First-principles data

* C8H6ClN2S2 (P21): r2SCAN+rVV10 average Bader volume per C atom 9.4 Å3, average Bader volume per H atom 6.3 Å3, average Bader volume per N atom 16.1 Å3, average Bader volume per S atom 22.1 Å3, average Bader volume per Cl atom 28.1 Å3
* chalcopyrite MgGeAs2(001)/cubic SrS(100) interface: r2SCAN+rVV10 with HSE06 band edges hole barrier from MgGeAs2 into SrS 2.15 eV, electron barrier from SrS into MgGeAs2 0.246 eV
* CaNi5In (R-3m): r2SCAN meta-GGA (remark: metallic, and in good metals electrons carry most of the heat) K/μ 2.31, P-wave velocity V_P 5.18 km s⁻¹, transverse speed of sound 2.71 km s⁻¹, average speed of sound 3.04 km s⁻¹, Debye temperature 374 K, κ_min 1.0 W m⁻¹ K⁻¹
* Fr3Fe2Br8 (Cm): r2SCAN+U+rVV10 shifted to the HSE06 gap static refractive index n(0) 1.80, high-frequency dielectric constant 3.25, index of refraction n for 589 nm light 1.86, optical birefringence (λ → ∞) 0.027, birefringence at 589 nm 0.020, direct absorption onset at α = 1 μm⁻¹ 1.28 eV
* Ga2TeS2 (I4_1md, tetragonal), at 300 K: r2SCAN+rVV10 a-axis κ_ph within one 100 nm crystallite 2.1 W m⁻¹ K⁻¹, κ_L along b in a single 100 nm grain 2.1 W m⁻¹ K⁻¹, phonon thermal conductivity in the c direction inside one 100 nm grain 1.9 W m⁻¹ K⁻¹
* SrCaCrTiO6 (P4_2/n, tetragonal): r2SCAN+U computed electronic band gap 0.57 eV
* Lu6TaO12 (R-3, rhombohedral): HSE06 hybrid DFT atomic volume 12.9 Å³ per atom
* Zn3Al9S16 (R3m): r2SCAN meta-GGA stiffness coefficient c11 156 GPa, stiffness coefficient c12 70.2 GPa, stiffness coefficient c13 58.0 GPa, stiffness coefficient c33 168 GPa, stiffness coefficient c44 34.5 GPa, stiffness coefficient c14 -14.9 GPa
* Cu2CdSiSe2S2 (C2), Cd vacancy: r2SCAN with HSE06 band edges (remark: further charges may be stable) unpaired-electron count n_unp at a net charge of -1 1, unpaired-electron count n_unp at a net charge of -2 0.00
* NbCoNi2 (Amm2): r2SCAN meta-GGA (remark: metallic, and in good metals electrons carry most of the heat) K/μ 2.07, P-wave velocity V_P 6.08 km s⁻¹, transverse speed of sound 3.30 km s⁻¹, average speed of sound 3.68 km s⁻¹, Debye temperature 479 K, κ_min 1.3 W m⁻¹ K⁻¹
* zinc-blende magnesium selenide, at 0.5 GPa: PET-OMAD-S (machine-learned potential) longitudinal sound speed in the polycrystalline material 4.306 km s⁻¹, v_t (polycrystal) 1.837 km s⁻¹, Θ_D (elastic) 209.0 K
* AgIrVO6 (P-31c, trigonal): r2SCAN meta-GGA volumetric mass density 7.09 g/cm^3